With vdW-DF3-opt2, we obtain for Sn substituting for Bi (site 3 of 3) in ScBi3Sb2Te9 [P3m1] (1 in 9) a calculated widest gap near the Fermi level of 0.303 eV and a calculated gap between filled and empty levels of 0.000 eV. With DFT-r2SCAN, we obtain for orthorhombic Nb3Rh3Pt2 [Pmmm] a resistivity times mean free path along worst axis of 22.2 ×10⁻¹⁶ Ω m². With DFT-HSE06, we obtain for the (001) surface of tetragonal CaCuF4 [I4/mcm] (terminated by half a layer of Cu over 2 F, from the bulk band edges) a surface electron affinity of 3.73 eV. With SCAN, we obtain for tetragonal Co3TlAl2 [P4/mmm] (lattice fixed to that of Co3GeAl2) a density of states within about 0.2 eV of the Fermi level of 0.570 states/eV per atom. With DFT-r2SCAN, we obtain for the (001) surface of orthorhombic Zr3TiBi2 [Immm] (terminated by Zr over Bi) a tensile surface stress averaged over directions of -2.0 N/m. Calculations on TiInSeS [R3m] with MACE-MPA-0 (machine-learned potential) yield a lowest optical phonon at the zone centre (negative if imaginary) of 23.58 cm⁻¹. Calculations on tetragonal In5Ga2 [P4/mbm] with DFT-r2SCAN yield an electrons per atom (filled shells, Ga 4p) of 1.8 and a band centre from the Fermi level (filled shells, Ga 4p) of -3.91 eV. With DFT-PBEsol, we obtain for MgBePH [P3m1] (remark: without LO-TO splitting) a top optical phonon of 1497 cm-1. With r²SCAN+rVV10 with HSE06 band edges, we obtain for barium hydride bromide (101) on top of gallium arsenide (110) a valence offset (film less substrate) of -1.75 eV and a conduction offset (film less substrate) of 1.02 eV. Calculations on triclinic Ni13Pt2 [P-1] with DFT-r2SCAN yield an energy of formation of 0.04 eV/atom. With SevenNet-l3i5 (machine-learned potential), we obtain for monoclinic K6Fe2O5 [Cm] a volume of 21.1 Å³/atom. Calculations on orthorhombic Sr2LaIn3 [Cmmm] with DFT-r2SCAN yield a plasma frequency of 3.33 eV, a rms Fermi velocity of 5.38 ×10⁵ m/s, a resistivity times mean free path of 25.4 ×10⁻¹⁶ Ω m², a lowest plasma frequency of 2.99 eV, a highest plasma frequency of 3.49 eV and a resistivity times mean free path along best axis of 21.6 ×10⁻¹⁶ Ω m².